Calculated properties

AM05 gives ordered Mg0.75Hg0.25Te in P-43m (uniaxial strain ∥ [001]: +3%) a lowest zone-center optical phonon frequency (negative if imaginary) of 32.64 cm-1.
r2SCAN meta-GGA gives Zn4SSe3 in P3m1 a lowest zone-center optical phonon frequency (negative if imaginary) of 44.86 cm-1, a direction-averaged lattice contribution to the thermal conductivity at room temperature of 14.99 W/(m K), a lattice contribution to the thermal conductivity normal to the c axis at room temperature of 15.54 W/(m K), a lattice contribution to the c-axis thermal conductivity at room temperature of 13.91 W/(m K) and a directionally averaged lattice thermal conductivity at room temperature without isotope scattering of 15.66 W/(m K).
GFN1-xTB (tight binding) predicts that the Zr-Pt compound ZrPt8 in I4/mmm has a lowest zone-center optical phonon frequency (negative if imaginary) of 70.03 cm-1.
r²SCAN+rVV10 predicts that barium copper thorium selenide (Ba2Cu2ThSe5) in C2/m has an average frequency weighted by the Ba partial VDOS of 84 cm-1, an average frequency weighted by the Cu partial VDOS of 115 cm-1, an average frequency weighted by the Th partial VDOS of 101 cm-1 and an average frequency weighted by the Se partial VDOS of 138 cm-1.
HSE06 hybrid DFT gives the point defect C_N in h-BN in P63/mmc a donor level (0/+1) above Ev of 0.07 eV, a donor level (0/+1) below Ec of 5.48 eV, an acceptor level (-1/0) above Ev of 2.43 eV and an acceptor level (-1/0) below Ec of 3.12 eV.
r²SCAN+rVV10 predicts that Ba5As2O2 in Fmmm has a C11 of 73.8 GPa, a C12 of 16.4 GPa, a C13 of 30.6 GPa, a C22 of 69.3 GPa, a C23 of 34.9 GPa and a C33 of 66.8 GPa.
r2SCAN meta-GGA predicts that a nearest-neighbor Cl_S–Na_Zn pair in zinc-blende ZnS has an Eb for Cl_S⁺¹ + Na_Zn⁻¹ ⇌ (Cl_S–Na_Zn)⁰ (energy cost of separating the pair) of 0.90 eV.
r²SCAN+rVV10 predicts that C4H7N3O2S in P2/c has a conduction-band effective mass of 9.80 mₑ.
AM05 gives the (110) surface of Mg3TiNi4 in P4/mmm (10.5 Å film) an electron work function of 3.57 eV.
r2SCAN meta-GGA predicts that Hf2MnZn in P4/mmm has a ρ of 11.83 g cm⁻³, an E_compound − E_competing phases of 50 meV atom⁻¹, an atomization energy per atom of 4.52 eV per atom and an electronic density of states at the Fermi level N(EF) of 0.48 per eV per atom.
r2SCAN meta-GGA gives the V-Co compound V4Co5 in I4/mmm a resistivity × MFP, worst axis of 23.3 ×10⁻¹⁶ Ω m².
r2SCAN meta-GGA predicts that the Co-Ru compound Co3Ru in P-6m2 has a d ln μ/d ln V of the magnetic moment μ of 0.71 and a bulk modulus of elasticity of 242 GPa.
r2SCAN meta-GGA predicts that ordered ScTe0.2Se0.8 in Immm has a Vzz(Te) of -5.56 ×10²¹ V/m² and a Te quadrupolar asymmetry parameter ηQ of 0.90.
GFN1-xTB (tight binding) gives nickel silicide (Ni3Si) in Pm-3m (uniaxial strain ∥ [110]: +1%) a lowest zone-center optical phonon frequency (negative if imaginary) of -60.92 cm-1.
r2SCAN meta-GGA gives cesium gallium fluoride (Cs3Ga2F9) in P63/mmc a B/G ratio of 2.08, a longitudinal wave speed cL of 2.98 km s⁻¹, a vt of 1.61 km s⁻¹, a mean sound velocity vm of 1.80 km s⁻¹, a Debye temperature θD of 204 K and an amorphous limit of the lattice thermal conductivity of 0.50 W/(m K).
GFN1-xTB (tight binding) predicts that Si3GeSn2 in P3m1 (-2.25% biaxial strain in the (0001) plane) has a strain-induced change in total energy of 9.839 meV atom⁻¹ and a mean in-plane stress σ∥ (positive = tensile) of -2.564 GPa.